DFT results

Calculations on monoclinic YSc2Zr3N6 in C2/m, No. 12 with r2SCAN yield a single-crystal elastic constant C46 of 12.0 GPa. Calculations on the (110) surface of Co6Ni3Cu in Amm2 (7.6 Å film) with HSEsol (remark: doubtful: the run may have ended in a false, metastable or unconverged electronic or spin state) yield a work function φ of 4.25 eV. With r2SCAN with HSE06 band edges, we obtain for a Na antisite on the K site in tetragonal KNaSmTaO5 in P4/nmm, No. 129 an unpaired electron number in the q = +1 state of 1 and an unpaired electron number in the q = 0 state of 0.00. Calculations on Rb3LaSc2Te6 in C2/m with r2SCAN+rVV10 yield a number of electrons in occupied 4p states per Rb atom of 6.0, a DOS-weighted average of E − E_VBM over occupied Rb 4p states of -11.30 eV, a number of electrons in occupied 5d states per La atom of 1.8, a number of electrons in occupied 4f states per La atom of 0.2, a DOS-weighted average of E − E_VBM over occupied La 4f states of -1.02 eV and a number of electrons in occupied 3d states per Sc atom of 1.6. With r2SCAN, we obtain for CaP in Fm-3m (remark: the magnetic order is undecided) a maximum local moment m_max of 0.38 μ_B, a magnetization of 0.00 T, a Fermi-level spin polarization magnitude of 0.00 % and an E(lowest non-FM order) − E(FM) of -2 meV per magnetic atom. With r2SCAN+U, we obtain for tetragonal Cu2MnF8 in I-42m, No. 121 an electron effective mass for density of states calculations of 10 m₀, an effective density of states at the conduction band edge at 300 K of 8.2e+20 cm^-3, an energy of the next same-spin conduction band above the lowest conduction band of 0.04 eV, an effective mass (holes) of 1.8 m₀, a hole density-of-states effective mass of 2.2 m₀ and a hole effective density of states (Nv) at 300 K of 8.1e+19 cm^-3. With r2SCAN, we obtain for orthorhombic Sc6Ir5Sn in Immm, No. 71 an ε_1 at 633 nm of -5.5 and an Im(ε) at 633 nm of 9.7. With r2SCAN+rVV10 shifted to the HSE06 gap, we obtain for MnGa2Te3S in P1 a calculated absorption edge offset above E_g of 0.34 eV, a direct absorption edge (α = 10 μm⁻¹) of 2.65 eV, an absorption coefficient at 589 nm from direct transitions of 0.00 per μm and a limiting efficiency of a 0.5-micrometre-thick solar cell based on the direct absorption spectrum of 12.0 %. Calculations on conduction electrons in tetragonal SrGaAlTe4 in P4/nbm, No. 125 with r2SCAN with spin–orbit coupling yield a 600 K Seebeck coefficient when doped to 1e+18 carriers per cubic centimeter of -415 μV K⁻¹, a 600 K Seebeck coefficient when doped to 1e+19 carriers per cubic centimeter of -224 μV K⁻¹ and a 600 K Seebeck coefficient when doped to 1e+20 carriers per cubic centimeter of -79 μV K⁻¹. Calculations on a-O66.67Ti33.33 with r2SCAN+rVV10 (remark: a learned potential made the glass) yield a density ρ of 3.95 g cm⁻³. With optB88-vdW, we obtain for NbAg2Au in I4/mmm a DOS within ~0.2 eV of E_F of 0.562 states/eV per atom and a Fermi velocity averaged over the Fermi surface of 3.541 10⁵ m/s. With r2SCAN+U and HSE06, we obtain for monoclinic Sr2MnNbO6 in C2/m, No. 12 (remark: has imaginary modes) an optical dielectric constant of 4.70, a n of 2.17, a birefringence Δn of 0.136, a reflectivity below the band gap of 0.136, an electronic polarizability α_e of 16.5 Å³ per formula unit and a max. polar LO freq. of 802 1/cm. With PET-MAD-S 1.6 (machine-learned potential), we obtain for Ra2IBr7 in P1 a Debye temperature Θ_D from the average sound velocity of 116.6 K. With r2SCAN, we obtain for orthorhombic GdCo3P2 in Pmmn, No. 59 a PDOS(E_F) of gadolinium 5d orbitals per eV per atom of Gd of 0.51, a PDOS(E_F) of gadolinium 4f orbitals per eV per atom of Gd of 0.031, a PDOS(E_F) of cobalt 3d orbitals per eV per atom of Co of 0.60 and a PDOS(E_F) of phosphorus 3p orbitals per eV per atom of P of 0.20. Calculations on rhombohedral Li4Pt3Si in R32, No. 155 with r2SCAN yield an ε_2^inter(3 eV) of 12 and an ε_2^inter(5 eV) of 5.4. Calculations on monoclinic CuAs2O6 in C2/m, No. 12 with r2SCAN+U yield a shortest As–O distance of 1.82 Å and a shortest Cu–O distance of 1.97 Å. Calculations on monoclinic CsGaTiO4 in Cm, No. 8 with r2SCAN yield a vib. free energy (50 K) of 61 meV atom⁻¹, a vib. free energy (100 K) of 57 meV atom⁻¹, a vib. free energy (200 K) of 41 meV atom⁻¹, a vib. free energy (298 K) of 18 meV atom⁻¹, a vib. free energy (600 K) of -92 meV atom⁻¹ and a vib. free energy (1000 K) of -293 meV atom⁻¹. Calculations on CuMn2V3(PO4)6 in P1 with r2SCAN+U yield an electron effective mass for density of states calculations of 15 m₀, an effective density of states at the conduction band edge at 300 K of 1.5e+21 cm^-3, an energy of the next same-spin conduction band above the lowest conduction band of 0.01 eV, an effective mass (holes) of 35 m₀, a hole density-of-states effective mass of 13 m₀ and a hole effective density of states (Nv) at 300 K of 1.1e+21 cm^-3. With RPBE, we obtain for orthorhombic Hf3Cu2Ge3 (130) in Cmcm, No. 63 (remark: on (130), with the saddle 0.91 eV below the gas) a dissociative adsorption barrier of gas-phase CO2 (RPBE) of 0.00 eV. With r2SCAN, we obtain for monoclinic Sc5Zr7Ni8Cu4Sn12 in Cm, No. 8 a formation energy ΔE_cp relative to the most competing phases of 3 meV atom⁻¹, a cohesive energy (E_coh) of 4.91 eV atom⁻¹ and a total density of states (TDOS) at E_F of 0.18 per eV per atom. Calculations on MnTiCl6 in P-31m with r2SCAN+U+rVV10 yield a cell volume per atom of 25.1 Å3/atom. With a dielectric-dependent hybrid with spin–orbit coupling, we obtain for the β-Ga2O3/β-In0.25Ga1.75O3 heterojunction on a (010) β-Al0.5Ga1.5O3 substrate a conduction-band offset (β-In0.25Ga1.75O3 minus β-Ga2O3) of -0.259 eV, a calculated bandgap of β-Ga2O3 of 5.159 eV and a calculated bandgap of β-In0.25Ga1.75O3 of 4.894 eV. Calculations on cubic NbFe5 in F-43m, No. 216 (P = 6 GPa) with HSE06 yield a lowest ω_opt(Γ) (< 0 if imaginary) of 156.4 1/cm. With r2SCAN, we obtain for monoclinic Sc4PSe2S in P2/m, No. 10 a single-crystal elastic constant C11 of 167 GPa, a single-crystal elastic constant C12 of 51.1 GPa, a single-crystal elastic constant C13 of 61.5 GPa, a single-crystal elastic constant C22 of 170 GPa, a single-crystal elastic constant C23 of 62.4 GPa and a single-crystal elastic constant C33 of 159 GPa.